cubic ZnS (110) grown on rhombohedral Ga2O3 (01-12) by r2SCAN+rVV10 with HSE06 band edges → valence band offset ΔE_v (positive if lower in Ga2O3) 1.97 eV, conduction band offset ΔE_c (positive if lower in Ga2O3) 0.74 eV
TlPbI3 (Cmcm) by r2SCAN+rVV10 → Pugh's ductility index (B/G) 3.21, longitudinal sound velocity v_L 2.19 km/s, transverse speed of sound 1.03 km/s, v_m 1.16 km/s, θ_D 100 K, minimum lattice contribution to the thermal conductivity 0.20 W m-1 K-1
Cs2(HTe)(SeH) (Pm, monoclinic) by r2SCAN+rVV10 → average Cs Bader charge 0.79 e, average H Bader charge -0.21 e, average Te Bader charge -0.51 e, average Se Bader charge -0.66 e
AgMg2AlTe4 (I-42m), Ag on Mg's site by r2SCAN+rVV10 with HSE06 band edges (remark: further charges may be stable) → unpaired-spin count for q = 0 1, unpaired-spin count for q = -1 0.00
Ba2MgAg2 (C2/m, monoclinic) by r2SCAN meta-GGA → E_f -0.2 eV atom⁻¹
BaAu2AsSe4 (I222, orthorhombic) by r2SCAN+rVV10 → wavelength of the dip in reflectivity 430 nm, reflectance at the dip minimum 27 %
Bi2S2BrCl (Pmm2) by r2SCAN+rVV10 → Cl NQCC (absolute value) 17.0 MHz, highest nuclear quadrupole resonance frequency of chlorine 8.58 MHz
magnesium aluminum oxide spinel (Fd-3m, cubic), substitutional Pt on the Mg site (Pt_Mg), 1 in 8 by r2SCAN meta-GGA (remark: doubtful: the run may have ended in a false, metastable or unconverged electronic or spin state) → substitution energy E_sub 9.1 eV